{"compound": "Tl2MnBr6", "space_group": "Fm-3m", "method": "LDA", "mean electron mass [electron masses]": 0.37}
{"compound": "Sc4Se3S2", "space_group": "C2/m", "system": "start: r²SCAN", "method": "G0W0@r2SCAN", "lifetime of electrons at 2 eV by G0W0 [fs]": 1.6, "inelastic mean free path of electrons at 2 eV by G0W0 [nm]": 0.2, "inelastic mean free path of electrons at 5 eV by G0W0 [nm]": 0.7}
{"compound": "Y2NbVO8", "space_group": "I-4", "method": "HSE06+BSE", "binding energy of the lowest direct exciton [eV]": 1.061, "energy of the lowest bright exciton [eV]": 3.782, "refractive index at 589 nm with excitons": 2.231}
{"compound": "Cu2AlBS4", "space_group": "I-4", "method": "GW (G0W0@r2SCAN)", "quasiparticle weight at valence top": 0.73, "quasiparticle weight at conduction bottom": 0.80}
{"compound": "Hf2Ni4AlSi3", "space_group": "P-4m2", "method": "r2SCAN", "interband ε2 (0.5 eV)": 50, "interband ε2 (0.75 eV)": 32, "interband ε2 (1 eV)": 28, "interband ε2 (1.25 eV)": 20, "interband ε2 (1.5 eV)": 16, "interband ε2 (2 eV)": 14}
{"compound": "Ti7TaN8", "space_group": "Fm-3m", "method": "PBEsol + SOC", "resistivity at 300 K [μΩ cm]": 18.0}
{"compound": "Be3Mn4Si3O12S", "space_group": "P-43n", "method": "vdW-DF-cx", "bulk modulus [GPa]": 115, "experiment": "bulk modulus 111 GPa (helvite, single crystal, single-crystal compression)"}
{"compound": "Pr3Pt4", "space_group": "R-3", "method": "r2SCAN", "energy of formation [eV per atom]": -1.15}
{"compound": "Rb2AgNp3S8", "space_group": "P1", "method": "r2SCAN+rVV10", "nearest neighbours (Ag–S) [Å]": 2.58, "nearest neighbours (Np–S) [Å]": 2.59, "nearest neighbours (Rb–S) [Å]": 3.25}
{"compound": "Nb5Ta", "space_group": "C2/m", "method": "PET-OMAD-S (machine-learned potential)", "bulk modulus [GPa]": 152}
{"compound": "rhombohedral lanthanum aluminate", "space_group": "R-3c", "system": "Hf dopant on an Al site paired with a Hf dopant on an Al site", "method": "r2SCAN", "binding energy (positive if they attract) (Hf_Al(+1) + Hf_Al(+1) → Hf_Al–Hf_Al(+2)) [eV]": -0.26}
{"compound": "Ta2Fe3Si", "space_group": "P6_3/mmc", "method": "r2SCAN", "field gradient Vzz (Si) [×10²¹ V/m²]": -1.88, "field gradient's asymmetry (Si)": 0.00}
{"compound": "SrNb2O6", "space_group": "C2/m", "system": "at 600 K", "method": "r2SCAN", "median speed (heat carriers along the worst direction) [km/s]": 1.9, "median lifetime (heat carriers along the worst direction) [ps]": 4.7}
{"compound": "Sc8Mg", "space_group": "Fmmm", "method": "r2SCAN", "elastic constant (C11) [GPa]": 74.9, "elastic constant (C12) [GPa]": 48.2, "elastic constant (C13) [GPa]": 37.7, "elastic constant (C22) [GPa]": 62.7, "elastic constant (C23) [GPa]": 48.8, "elastic constant (C33) [GPa]": 75.7}
{"compound": "Cs2InI5", "space_group": "I4mm", "method": "r2SCAN shifted to the HSE06 gap + SOC", "refractive index at long wavelengths": 1.93, "electronic permittivity": 3.73, "refractive index at 589 nm": 2.07, "birefringence at long wavelengths": 0.094, "birefringence at 589 nm": 0.157, "onset of direct absorption at 1 per μm [eV]": 2.31}
{"compound": "lead hafnate (PbHfO3)", "space_group": "R-3", "method": "PBEsol", "energy of formation [eV per atom]": -2.53}
{"compound": "Cu3Zn2Sb", "space_group": "P-3m1", "method": "SevenNet-l3i5 (machine-learned potential)", "lowest optical phonon at the zone centre (negative if imaginary) [cm⁻¹]": 66.97}
{"compound": "MgZn3Te3Se", "space_group": "Amm2", "method": "LDA", "energy of formation [eV per atom]": -0.53}
{"compound": "CuHg2GaTe4", "space_group": "Pmn2_1", "method": "HSE06", "calculated least direct gap [eV]": 0.63, "calculated band gap with spin-orbit coupling [eV]": 0.38}
{"compound": "LaYAg2", "space_group": "P4/mmm", "method": "r2SCAN", "net moment [μB per atom]": 0.03}
{"compound": "Na5BiSe4", "space_group": "Immm", "method": "r2SCAN+rVV10", "hole mass (along a) [m_e]": 0.50, "hole mass (along b) [m_e]": 0.79}
{"compound": "Ba2AgAu4Sb3", "space_group": "C222", "system": "Zn dopant on an Au site (site 3 of 3), on 1 of 12 sublattice sites", "method": "PET-OMAD-S (machine-learned potential)", "substitution energy [eV]": 0.32}
{"compound": "Sr4Bi2O9", "space_group": "P2_1/c", "system": "O vacancy defect, position 4e, fractional coordinates 0.09, 0.21, 0.55, with the crystal's decomposition phases as atomic reservoirs", "method": "r2SCAN with HSE06 band edges", "formation energy with Fermi level in mid gap [eV]": -0.16}
{"compound": "Sr2CuP2", "space_group": "C2/m", "method": "r2SCAN", "colour CIELAB (L*)": 67, "colour CIELAB (a*)": -1, "colour CIELAB (b*)": 1, "colour CIELAB (C*)": 1}